r2SCAN meta-GGA gives Ti2S3 in C2/m a unit cell volume (Z = 4) of 349.6 Å³.

HSE12s+SOC gives RuPt2Al4 in R-3m a unit cell volume (hexagonal axes) of 312.2 Å³, a number of formula units Z of 3 and a volume per atom of 14.87 Å³.

r2SCAN meta-GGA gives Ga2SnF8 in P-3m1 a unit cell volume of 157.3 Å³, a number of formula units Z of 1 and a volume per atom of 14.30 Å³.

AM05 gives CuGaSTe in Cc a unit cell volume of 357.0 Å³ and a number of atoms in the cell of 16.

DFT (PBE) predicts that GeSb2Se2Te2 in I-4m2 has a unit cell volume of 419.9 Å³ and a number of formula units Z of 2.

DFT (PBE) gives Cs6O2ICl in P-6m2 a unit cell volume of 415.3 Å³ and a number of atoms in the cell of 10.

r2SCAN meta-GGA predicts that MoNi20Zn2B6 in F-43m has a unit cell volume (116 atoms) of 1126 Å³ and a volume per atom of 9.710 Å³.

PET-MAD-S 1.6 (machine-learned potential) predicts that LaZnPS in R-3m has a unit cell volume (hexagonal axes) of 562.7 Å³, a number of formula units Z of 6 and a volume per atom of 23.45 Å³.

GAM gives Pb3Nb2ZrO9 in P-3m1 a unit cell volume of 213.1 Å³ and a number of formula units Z of 1.

PET-OMAD-S (machine-learned potential) predicts that CdHgSe2 in P-4m2 has a unit cell volume of 113.8 Å³ and a number of formula units Z of 1.

DFT (PBE) gives Mn6Co2CN in P4/mmm a unit cell volume (10 atoms) of 112.5 Å³.

rev-vdW-DF2 predicts that GaB5N5P in P3m1 has a unit cell volume of 111.6 Å³ and a number of atoms in the cell of 12.

DFT-LDA predicts that BiI in P6_3/mmc has a unit cell volume (4 atoms) of 176.2 Å³ and a volume per atom of 44.05 Å³.

rVV10 predicts that Sr3Bi2O4Te2 in R-3m has a unit cell volume (hexagonal axes, 33 atoms) of 740.1 Å³ and a volume per atom of 22.43 Å³.

HSE06 hybrid DFT predicts that Sr2AlSbO6 in R3 has a unit cell volume (hexagonal axes) of 401.4 Å³ and a number of formula units Z of 3.

r2SCAN meta-GGA gives rock-salt TaC in Fm-3m a unit cell volume (Z = 4) of 88.80 Å³ and a volume per atom of 11.10 Å³.